Mg6Si2NF [Fm-3m], (111) plane strained biaxially by +0.8%; TPSS; calculated band gap E_g: 0.0 eV
ordered In0.5Ga0.5As, Mn diffusing interstitially, ordered zinc-blende, q=+2, unpaired electrons: 5; RPA+ on HSE06's orbitals (remark: The program warned of gap_may_close); energy barrier for diffusion within the (0 0 1) plane: 0.78 eV
Y2C electride, 600 K; r2SCAN+rVV10; κ_ph: 7.9 W/(m K); isotopically pure lattice thermal conductivity: 7.9 W/(m K); κ_lat (grain size 100 nm): 5.5 W/(m K); lattice contribution to the thermal diffusivity: 4.5 mm²/s; constant-volume volumetric heat capacity ρc_v: 1.75 MJ/(m³ K); heat-capacity-weighted anharmonic linewidth-to-frequency ratio in percent: 4.8
WCoO3F2 [Cmcm]; r2SCAN+U; net spin moment: 0.0 μB/atom
C6H4FeN3O4S [P-1]; r2SCAN+rVV10; electron DOS mass m_de: 14 m_0; effective DOS N_c (T = 300 K): 1.3e+21 cm⁻³; energy separation to the next conduction band of the same spin: 0.00 eV; hole effective mass: 2.5 m_0; density of states effective mass of holes: 2.4 m_0; 300 K effective density of valence-band states N_V: 9.4e+19 cm⁻³
Sc-Ru-Cu compound Sc3RuCu2 [P4/mmm], Ru-99 Mossbauer data; DFT-r2SCAN; δ_IS (Ru, rel. to Ru metal): -0.03 mm/s; eQV_zz(Ru): 0.42 mm/s; principal component of the electric field gradient at the ruthenium site: 5.41 ×10²¹ V/m²; EFG asymmetry (Ru): 0.00
SrMnN2 (strontium manganese nitride) [P21/c]; DFT-r2SCAN; net spin moment: 0.0 μB/atom
NiTaO4 (nickel tantalum oxide) [I41md], 600 K; r2SCAN+U; frequency at 50% cumulative lattice thermal conductivity: 66 cm^-1; frequency at 90% cumulative lattice thermal conductivity: 263 cm^-1
Ga2CsP5O16 [Pc]; r2SCAN + SOC; spin splitting of the valence band: 0.00 meV; spin-splitting energy ΔE (CB): 0.00 meV
MnTlIBr2 [P21/m]; r2SCAN+U+rVV10; principal component of the electric field gradient at the thallium site: 5.61 ×10²¹ V/m²; EFG asymmetry (Tl): 0.63; principal component of the electric field gradient at the manganese site: 4.99 ×10²¹ V/m²; EFG asymmetry (Mn): 0.97; unsigned quadrupole coupling constant (QCC) of Mn: 39.9 MHz; position of the highest-frequency peak in the manganese NQR spectrum: 10.6 MHz
β-AlGaO3/β-Al0.75Ga1.25O3 interface grown on β-Al0.25Ga1.75O3(001); a dielectric-dependent hybrid + SOC (remark: this method failed a lab check: barrier for holes); valence band lineup (first layer measured from the second layer): -0.044 eV
ordered Zn1.5Hg0.5WO4 [P1]; DFT-HSE06; calculated band gap E_g: 2.0 eV
V2Ti2AgTlO10 [Pna21]; r2SCAN+U; net spin moment: 0.0 μB/atom
In2SiF6 [Fmmm]; r2SCAN+rVV10; energy above the convex hull: 0.0 meV per atom; crystal binding energy relative to isolated atoms: 4.49 eV per atom; theoretical density: 4.35 g/cc
CsSn2Br5 (cesium tin bromide) [I4/mcm], holes; r2SCAN + SOC; maximum PF/τ at 300 K: 14 ×10¹⁰ W/(m K² s); maximum PF/τ at 600 K: 19 ×10¹⁰ W/(m K² s); maximum PF/τ at 900 K: 20 ×10¹⁰ W/(m K² s)
Rb2Y2BiO6 (rubidium yttrium bismuth oxide) [C2/m]; DFT-r2SCAN; Bi–O nearest-neighbor distance: 2.26 Å; Y–O nearest-neighbor distance: 2.28 Å; Rb–O nearest-neighbor distance: 2.94 Å
YAg2F6 [C2/m]; DFT-r2SCAN; principal component of the electric field gradient at the silver site: -8.59 ×10²¹ V/m²; EFG asymmetry (Ag): 0.71; principal component of the electric field gradient at the yttrium site: -4.59 ×10²¹ V/m²; EFG asymmetry (Y): 0.05
W-Co compound WCo5 [Cmmm]; vdW-DF-cx (remark: doubtful: it includes the strain energy of another functional's geometry); formation enthalpy: 0.0 eV per atom
Ba2LaCu5S6 [C2/m]; DFT-r2SCAN; energy above the convex hull: 5 meV per atom; crystal binding energy relative to isolated atoms: 4.53 eV per atom; theoretical density: 5.25 g/cc
Pmmn RuB2(001) on Pcca BiGaO3(010); r2SCAN+rVV10; minimum distance across the interface d_min: 2.11 Å; potential step due to the interface dipole: 0.92 eV
WS (tungsten sulfide) [I41md]; r2SCAN+SOC; cell volume per atom: 14 A^3/atom
Hf-Ti compound Hf2Ti5 [R-3m], u: 4.1, double counting: fixed, bands: pbesol, kelvin: 600; PBEsol+DMFT at 600 K with U = 4.1 eV and a fixed double counting; magnetic-ion PDOS normalized to the total DOS at the poorer DMFT gap edge (0 when the gap is absent or determined by a wide band): 0.00 %
CaBi2HfO6 [R3], Hg substituting for Bi (site 2 of 2), 1 in 6; DFT-r2SCAN; cell length a: 5.832 Å; c-axis lattice parameter: 14.92 Å; average nearest-neighbor distance at the 6-coordinate dopant site: 2.480 Å; change in cell volume per atom: -1.682 %
C14 VBe2 [P63/mmc]; DFT-r2SCAN; net spin moment: 0.0 μB/atom